Calculated properties

r²SCAN+U gives CsV3[BP2O8(OH)2]2·2H2O in C2/m a number of 2p electrons per boron atom in filled states of 1.1, a DOS-weighted average of E − E_VBM over occupied B 2p states of -8.00 eV, a number of 3p electrons per phosphorus atom in filled states of 1.1, a DOS-weighted average of E − E_VBM over occupied P 3p states of -6.90 eV, a number of 2p electrons per oxygen atom in filled states of 5.0 and a DOS-weighted average of E − E_VBM over occupied O 2p states of -4.93 eV.
r²SCAN predicts that PtSr₂Ge₂ in C2/m has a number of 5d electrons per platinum atom in filled states of 9.1, an occupied Pt 5d band center relative to the Fermi level of -3.43 eV, a number of 4s electrons per germanium atom in filled states of 1.6, an occupied Ge 4s band center relative to the Fermi level of -8.29 eV, a number of 4p electrons per germanium atom in filled states of 3.4 and an occupied Ge 4p band center relative to the Fermi level of -2.25 eV.
r²SCAN predicts that ScMg3Pd6 in P21/m has a number of 3d electrons per scandium atom in filled states of 1.7, an occupied Sc 3d band center relative to the Fermi level of -2.72 eV, a number of 4d electrons per palladium atom in filled states of 9.5 and an occupied Pd 4d band center relative to the Fermi level of -3.07 eV.
r²SCAN+rVV10 gives TlAsH₂Cl₈ in P-1 a number of 1s electrons per hydrogen atom in filled states of 0.5, a DOS-weighted average of E − E_VBM over occupied H 1s states of -5.68 eV, a number of 3p electrons per chlorine atom in filled states of 5.3 and a DOS-weighted average of E − E_VBM over occupied Cl 3p states of -2.05 eV.
r²SCAN+U predicts that MoTi₄Ba₅O₁₅ in Cmmm has a number of 2p electrons per oxygen atom in filled states of 5.1 and an occupied O 2p band center relative to the Fermi level of -3.58 eV.
r²SCAN+rVV10 predicts that C12H12Br2Cl2CuN2 in P-1 has a number of 2p electrons per carbon atom in filled states of 2.8, a DOS-weighted average of E − E_VBM over occupied C 2p states of -5.69 eV, a number of 4p electrons per bromine atom in filled states of 5.6, a DOS-weighted average of E − E_VBM over occupied Br 4p states of -1.31 eV, a number of 3p electrons per chlorine atom in filled states of 5.0 and a DOS-weighted average of E − E_VBM over occupied Cl 3p states of -4.14 eV.
r²SCAN predicts that IrSbSe in Pca2₁ has a number of 5d electrons per iridium atom in filled states of 8.0, a DOS-weighted average of E − E_VBM over occupied Ir 5d states of -2.33 eV, a number of 5s electrons per antimony atom in filled states of 1.6, a DOS-weighted average of E − E_VBM over occupied Sb 5s states of -9.17 eV, a number of 5p electrons per antimony atom in filled states of 3.1 and a DOS-weighted average of E − E_VBM over occupied Sb 5p states of -3.33 eV.
r²SCAN+rVV10 predicts that AlAsSe4 in C2/c has a number of 3p electrons per aluminum atom in filled states of 1.6, a number of 4s electrons per arsenic atom in filled states of 1.5, a DOS-weighted average of E − E_VBM over occupied As 4s states of -12.09 eV, a number of 4p electrons per arsenic atom in filled states of 2.8, a number of 4p electrons per selenium atom in filled states of 4.4 and a DOS-weighted average of E − E_VBM over occupied Se 4p states of -2.09 eV.
r²SCAN+rVV10 gives OsFr₄O₄ in I4/m a number of 5d electrons per osmium atom in filled states of 5.7, a DOS-weighted average of E − E_VBM over occupied Os 5d states of -3.49 eV, a number of 2p electrons per oxygen atom in filled states of 5.1 and a DOS-weighted average of E − E_VBM over occupied O 2p states of -3.41 eV.
r²SCAN+rVV10 gives Cu₂BaSiSe₃S in P1 a number of 5p electrons per barium atom in filled states of 6.0, a DOS-weighted average of E − E_VBM over occupied Ba 5p states of -13.33 eV, a number of 3d electrons per copper atom in filled states of 9.8, a DOS-weighted average of E − E_VBM over occupied Cu 3d states of -2.00 eV, a number of 3p electrons per silicon atom in filled states of 2.3 and a number of 4p electrons per selenium atom in filled states of 4.8.
r²SCAN+rVV10 predicts that Fe₂Ba₄S₄I₅ in I4/m has a number of 5p electrons per barium atom in filled states of 6.0, a DOS-weighted average of E − E_VBM over occupied Ba 5p states of -12.85 eV, a number of 3d electrons per iron atom in filled states of 6.4, a DOS-weighted average of E − E_VBM over occupied Fe 3d states of -3.23 eV, a number of 3p electrons per sulfur atom in filled states of 5.0 and a DOS-weighted average of E − E_VBM over occupied S 3p states of -2.69 eV.
r²SCAN predicts that Hf4PdZn3 in P4/mmm has a number of 5d electrons per hafnium atom in filled states of 3.4, an occupied Hf 5d band center relative to the Fermi level of -2.23 eV, a number of 4d electrons per palladium atom in filled states of 9.2, an occupied Pd 4d band center relative to the Fermi level of -4.08 eV, a number of 3d electrons per zinc atom in filled states of 9.9 and an occupied Zn 3d band center relative to the Fermi level of -7.53 eV.
r²SCAN predicts that Rh₄VMg₃ in P4/mmm has a number of 3d electrons per vanadium atom in filled states of 3.7, an occupied V 3d band center relative to the Fermi level of -2.68 eV, a number of 4d electrons per rhodium atom in filled states of 8.7 and an occupied Rh 4d band center relative to the Fermi level of -2.43 eV.
r²SCAN+rVV10 gives K₂CsSbS₄ in I-42m a number of 5p electrons per antimony atom in filled states of 2.5, a number of 3p electrons per sulfur atom in filled states of 4.9 and a DOS-weighted average of E − E_VBM over occupied S 3p states of -1.00 eV.
r²SCAN gives Ag5Ga2Sn2 in P-1 a number of 5s electrons per tin atom in filled states of 1.7, an occupied Sn 5s band center relative to the Fermi level of -6.90 eV, a number of 5p electrons per tin atom in filled states of 2.7 and an occupied Sn 5p band center relative to the Fermi level of -3.17 eV.
r²SCAN predicts that La6CoRh2Au in R3 has a number of 4d electrons per rhodium atom in filled states of 8.3, an occupied Rh 4d band center relative to the Fermi level of -2.65 eV, a number of 5d electrons per gold atom in filled states of 9.5 and an occupied Au 5d band center relative to the Fermi level of -5.33 eV.
r²SCAN predicts that CaPd2Sb in Pnma has a number of 4d electrons per palladium atom in filled states of 9.5, an occupied Pd 4d band center relative to the Fermi level of -3.07 eV, a number of 5s electrons per antimony atom in filled states of 1.6, an occupied Sb 5s band center relative to the Fermi level of -10.24 eV, a number of 5p electrons per antimony atom in filled states of 3.8 and an occupied Sb 5p band center relative to the Fermi level of -3.60 eV.
r²SCAN gives Ni₇Fe₅ in C2/m a number of 3d electrons per iron atom in filled states of 6.7, an occupied Fe 3d band center relative to the Fermi level of -3.12 eV, a number of 3d electrons per nickel atom in filled states of 8.8 and an occupied Ni 3d band center relative to the Fermi level of -2.32 eV.
r²SCAN+U predicts that VCr₃Li₄O₈ in P2/m has a number of 3d electrons per chromium atom in filled states of 4.1, a DOS-weighted average of E − E_VBM over occupied Cr 3d states of -2.98 eV, a number of 3d electrons per vanadium atom in filled states of 3.2, a DOS-weighted average of E − E_VBM over occupied V 3d states of -2.37 eV, a number of 2p electrons per oxygen atom in filled states of 5.1 and a DOS-weighted average of E − E_VBM over occupied O 2p states of -4.25 eV.
r²SCAN+rVV10 predicts that BiLa₃Na₄S₈ in R-3m has a number of 5d electrons per lanthanum atom in filled states of 1.8, a number of 4f electrons per lanthanum atom in filled states of 0.2, a DOS-weighted average of E − E_VBM over occupied La 4f states of -0.92 eV, a number of 6s electrons per bismuth atom in filled states of 2.0, a DOS-weighted average of E − E_VBM over occupied Bi 6s states of -9.41 eV and a number of 6p electrons per bismuth atom in filled states of 2.1.
r²SCAN predicts that ZnAg₃Y₄ in Pmm2 has a number of 4d electrons per yttrium atom in filled states of 2.2, an occupied Y 4d band center relative to the Fermi level of -1.67 eV, a number of 4d electrons per silver atom in filled states of 9.7, an occupied Ag 4d band center relative to the Fermi level of -5.41 eV, a number of 3d electrons per zinc atom in filled states of 9.9 and an occupied Zn 3d band center relative to the Fermi level of -7.26 eV.
r²SCAN gives AlNi₄Zr₂Si₃ in P-4m2 a number of 4d electrons per zirconium atom in filled states of 3.1, an occupied Zr 4d band center relative to the Fermi level of -2.49 eV, a number of 3d electrons per nickel atom in filled states of 8.9, an occupied Ni 3d band center relative to the Fermi level of -2.53 eV, a number of 3p electrons per aluminum atom in filled states of 2.4 and an occupied Al 3p band center relative to the Fermi level of -4.15 eV.
r²SCAN gives IrUGe₂ in Immm a number of 4s electrons per germanium atom in filled states of 1.3, an occupied Ge 4s band center relative to the Fermi level of -9.07 eV, a number of 4p electrons per germanium atom in filled states of 2.6 and an occupied Ge 4p band center relative to the Fermi level of -3.50 eV.
r²SCAN gives Ac₂RaF₈ in C2/m a number of 6d electrons per actinium atom in filled states of 0.9, a DOS-weighted average of E − E_VBM over occupied Ac 6d states of -1.86 eV, a number of 5f electrons per actinium atom in filled states of 0.4, a DOS-weighted average of E − E_VBM over occupied Ac 5f states of -1.32 eV, a number of 2p electrons per fluorine atom in filled states of 5.6 and a DOS-weighted average of E − E_VBM over occupied F 2p states of -1.17 eV.
r²SCAN predicts that CrTlO₄ in Pnma has a number of 2p electrons per oxygen atom in filled states of 4.7 and a DOS-weighted average of E − E_VBM over occupied O 2p states of -2.08 eV.
r²SCAN+rVV10 predicts that C₁₀H₁₀N₄O₃ in C2 has a number of 2p electrons per nitrogen atom in filled states of 3.2 and a DOS-weighted average of E − E_VBM over occupied N 2p states of -5.32 eV.
r²SCAN predicts that In₂Pd₅La in Immm has a number of 5s electrons per indium atom in filled states of 1.2, an occupied In 5s band center relative to the Fermi level of -5.67 eV, a number of 5p electrons per indium atom in filled states of 1.8 and an occupied In 5p band center relative to the Fermi level of -3.00 eV.
r²SCAN gives VAgOF₄ in P2₁/c a number of 2p electrons per fluorine atom in filled states of 5.5 and a DOS-weighted average of E − E_VBM over occupied F 2p states of -3.99 eV.
r²SCAN+rVV10 gives Sc4Te5S in C2/m a number of 3d electrons per scandium atom in filled states of 1.7, an occupied Sc 3d band center relative to the Fermi level of -2.64 eV, a number of 5s electrons per tellurium atom in filled states of 1.8, an occupied Te 5s band center relative to the Fermi level of -10.84 eV, a number of 5p electrons per tellurium atom in filled states of 4.6 and an occupied Te 5p band center relative to the Fermi level of -2.37 eV.
r²SCAN predicts that InZrHfC in R3m has a number of 5d electrons per hafnium atom in filled states of 2.9, a number of 4d electrons per zirconium atom in filled states of 2.9, an occupied Zr 4d band center relative to the Fermi level of -2.37 eV, a number of 5s electrons per indium atom in filled states of 1.2, an occupied In 5s band center relative to the Fermi level of -5.29 eV and a number of 5p electrons per indium atom in filled states of 2.2.
r²SCAN predicts that Al₃Pt₂La₅ in Cmcm has a number of 5d electrons per lanthanum atom in filled states of 2.2, an occupied La 5d band center relative to the Fermi level of -1.66 eV, a number of 4f electrons per lanthanum atom in filled states of 0.1, an occupied La 4f band center relative to the Fermi level of -1.41 eV, a number of 5d electrons per platinum atom in filled states of 8.9 and an occupied Pt 5d band center relative to the Fermi level of -3.78 eV.
r²SCAN gives Pd₈SiTe₂ in C2/m a number of 5p electrons per tellurium atom in filled states of 4.0 and an occupied Te 5p band center relative to the Fermi level of -5.13 eV.